Calculated properties

We ran r²SCAN+rVV10 on CdMoTeO6 in P-421m and found that its rms displacement along one axis at 0 K (Cd) is 0.039 Å, its rms displacement along one axis at 0 K (Mo) is 0.037 Å, its rms displacement along one axis at 0 K (Te) is 0.034 Å and its rms displacement along one axis at 0 K (O) is 0.064 Å.

When YIr$_{3}$B$_{2}$ in #191 is calculated with DFT (r2SCAN), the rms displacement along one axis at 0 K (Y) is 0.040 Å, the rms displacement along one axis at 0 K (Ir) is 0.030 Å and the rms displacement along one axis at 0 K (B) is 0.062 Å.

When CuMg$_{2}$GaS$_{4}$ in #121 is calculated with DFT (r2SCAN), the rms displacement along one axis at 0 K (Cu) is 0.055 Å, the rms displacement along one axis at 0 K (Mg) is 0.059 Å, the rms displacement along one axis at 0 K (Ga) is 0.044 Å and the rms displacement along one axis at 0 K (S) is 0.052 Å.

We ran DFT (r2SCAN) on NiAs-type TiS and found that its rms displacement along one axis at 0 K (Ti) is 0.043 Å and its rms displacement along one axis at 0 K (S) is 0.044 Å.

We ran DFT (r2SCAN) on Ti3W(PO4)6 in R3 and found that its rms displacement along one axis at 0 K (Ti) is 0.039 Å, its rms displacement along one axis at 0 K (W) is 0.027 Å, its rms displacement along one axis at 0 K (P) is 0.040 Å and its rms displacement along one axis at 0 K (O) is 0.062 Å.

When BiCrO3 in C2/c is calculated with r²SCAN+U, the rms displacement along one axis at 0 K (Bi) is 0.031 Å, the rms displacement along one axis at 0 K (Cr) is 0.035 Å and the rms displacement along one axis at 0 K (O) is 0.057 Å.

We ran DFT (r2SCAN) on GdLu3S6 in P21/m and found that its rms displacement along one axis at 0 K (Gd) is 0.035 Å, its rms displacement along one axis at 0 K (Lu) is 0.034 Å and its rms displacement along one axis at 0 K (S) is 0.049 Å.

We ran DFT (r2SCAN) on α-Sr$_{2}$GeN$_{2}$ and found that its rms displacement along one axis at 0 K (Sr) is 0.040 Å, its rms displacement along one axis at 0 K (Ge) is 0.041 Å and its rms displacement along one axis at 0 K (N) is 0.061 Å.

We ran r²SCAN+rVV10 on BiSiTe3 in P-31m and found that its rms displacement along one axis at 0 K (Bi) is 0.039 Å, its rms displacement along one axis at 0 K (Si) is 0.052 Å and its rms displacement along one axis at 0 K (Te) is 0.043 Å.

We ran r²SCAN+U on Na$_{2}$NiV$_{2}$O$_{4}$F$_{6}$·2H$_{2}$O in #14 and found that its rms displacement along one axis at 0 K (Na) is 0.068 Å, its rms displacement along one axis at 0 K (Ni) is 0.043 Å, its rms displacement along one axis at 0 K (V) is 0.040 Å, its rms displacement along one axis at 0 K (O) is 0.066 Å, its rms displacement along one axis at 0 K (H) is 0.155 Å and its rms displacement along one axis at 0 K (F) is 0.064 Å.

We ran DFT (r2SCAN) on CaCu5-type LaCu$_{5}$ and found that its rms displacement along one axis at 0 K (La) is 0.039 Å and its rms displacement along one axis at 0 K (Cu) is 0.046 Å.

When Cu$_{2}$HgSnSe$_{4}$ in #31 is calculated with r²SCAN+rVV10, the rms displacement along one axis at 0 K (Cu) is 0.055 Å, the rms displacement along one axis at 0 K (Hg) is 0.045 Å, the rms displacement along one axis at 0 K (Sn) is 0.040 Å and the rms displacement along one axis at 0 K (Se) is 0.044 Å.

We ran DFT (r2SCAN) on NbIr3 in Pm-3m and found that its rms displacement along one axis at 0 K (Nb) is 0.032 Å and its rms displacement along one axis at 0 K (Ir) is 0.025 Å.

When Li$_{3}$P$_{7}$ in #19 is calculated with DFT (r2SCAN), the rms displacement along one axis at 0 K (Li) is 0.103 Å and the rms displacement along one axis at 0 K (P) is 0.057 Å.

When orthorhombic PdSi is calculated with DFT (r2SCAN), the rms displacement along one axis at 0 K (Pd) is 0.036 Å and the rms displacement along one axis at 0 K (Si) is 0.049 Å.

We ran DFT (r2SCAN) on BaLaAlO4 in P212121 and found that its rms displacement along one axis at 0 K (Ba) is 0.037 Å, its rms displacement along one axis at 0 K (La) is 0.033 Å, its rms displacement along one axis at 0 K (Al) is 0.043 Å and its rms displacement along one axis at 0 K (O) is 0.062 Å.

When Rb$_{3}$P$_{6}$N$_{11}$ in #213 is calculated with DFT (r2SCAN), the rms displacement along one axis at 0 K (Rb) is 0.053 Å, the rms displacement along one axis at 0 K (P) is 0.038 Å and the rms displacement along one axis at 0 K (N) is 0.053 Å.

We ran DFT (r2SCAN) on defect spinel Zn$_{2}$Ti$_{3}$O$_{8}$ and found that its rms displacement along one axis at 0 K (Zn) is 0.041 Å, its rms displacement along one axis at 0 K (Ti) is 0.041 Å and its rms displacement along one axis at 0 K (O) is 0.054 Å.

When Ra$_{2}$MnCl$_{6}$ in #14 is calculated with r²SCAN+U+rVV10, the rms displacement along one axis at 0 K (Ra) is 0.038 Å, the rms displacement along one axis at 0 K (Mn) is 0.052 Å and the rms displacement along one axis at 0 K (Cl) is 0.062 Å.

We ran r²SCAN+rVV10 on ZnAl$_{2}$Te$_{2}$Se$_{2}$ in #1 and found that its rms displacement along one axis at 0 K (Zn) is 0.050 Å, its rms displacement along one axis at 0 K (Al) is 0.053 Å, its rms displacement along one axis at 0 K (Te) is 0.040 Å and its rms displacement along one axis at 0 K (Se) is 0.044 Å.

We ran DFT (r2SCAN) on Ta$_{6}$S in #2 and found that its rms displacement along one axis at 0 K (Ta) is 0.028 Å and its rms displacement along one axis at 0 K (S) is 0.044 Å.

When perovskite LaZrO$_{2}$N is calculated with DFT (r2SCAN), the rms displacement along one axis at 0 K (La) is 0.036 Å, the rms displacement along one axis at 0 K (Zr) is 0.033 Å, the rms displacement along one axis at 0 K (O) is 0.059 Å and the rms displacement along one axis at 0 K (N) is 0.060 Å.

We ran r²SCAN+rVV10 on SrCa$_{4}$Te$_{5}$ in #139 and found that its rms displacement along one axis at 0 K (Sr) is 0.043 Å, its rms displacement along one axis at 0 K (Ca) is 0.055 Å and its rms displacement along one axis at 0 K (Te) is 0.041 Å.

We ran DFT (r2SCAN) on SrCeN$_{2}$ in #166 and found that its rms displacement along one axis at 0 K (Sr) is 0.040 Å, its rms displacement along one axis at 0 K (Ce) is 0.031 Å and its rms displacement along one axis at 0 K (N) is 0.065 Å.

When HfCo$_{2}$Si$_{2}$ in #139 is calculated with DFT (r2SCAN), the rms displacement along one axis at 0 K (Hf) is 0.031 Å, the rms displacement along one axis at 0 K (Co) is 0.036 Å and the rms displacement along one axis at 0 K (Si) is 0.042 Å.

We ran DFT (r2SCAN) on Ag$_{2}$Ru$_{2}$O$_{7}$ in #12 and found that its rms displacement along one axis at 0 K (Ag) is 0.046 Å, its rms displacement along one axis at 0 K (Ru) is 0.039 Å and its rms displacement along one axis at 0 K (O) is 0.070 Å.

When CaCo$_{2}$F$_{6}$ in #162 is calculated with r²SCAN+U, the rms displacement along one axis at 0 K (Ca) is 0.048 Å, the rms displacement along one axis at 0 K (Co) is 0.043 Å and the rms displacement along one axis at 0 K (F) is 0.065 Å.

We ran DFT (r2SCAN) on SrAu2O4 in I41/a and found that its rms displacement along one axis at 0 K (Sr) is 0.040 Å, its rms displacement along one axis at 0 K (Au) is 0.028 Å and its rms displacement along one axis at 0 K (O) is 0.054 Å.

When Ca$_{2}$ZnAsN in #11 is calculated with DFT (r2SCAN), the rms displacement along one axis at 0 K (Ca) is 0.050 Å, the rms displacement along one axis at 0 K (Zn) is 0.045 Å, the rms displacement along one axis at 0 K (As) is 0.043 Å and the rms displacement along one axis at 0 K (N) is 0.060 Å.

We ran DFT (r2SCAN) on carlfriesite (CaTe$_{3}$O$_{8}$) and found that its rms displacement along one axis at 0 K (Ca) is 0.048 Å, its rms displacement along one axis at 0 K (Te) is 0.032 Å and its rms displacement along one axis at 0 K (O) is 0.057 Å.

We ran DFT (r2SCAN) on Pu(SeO$_{3}$)$_{2}$ in #14 and found that its rms displacement along one axis at 0 K (Pu) is 0.029 Å, its rms displacement along one axis at 0 K (Se) is 0.038 Å and its rms displacement along one axis at 0 K (O) is 0.064 Å.

When Ruddlesden-Popper Ba2ZrO4 in I4/mmm is calculated with DFT (r2SCAN), the rms displacement along one axis at 0 K (Ba) is 0.037 Å, the rms displacement along one axis at 0 K (Zr) is 0.032 Å and the rms displacement along one axis at 0 K (O) is 0.066 Å.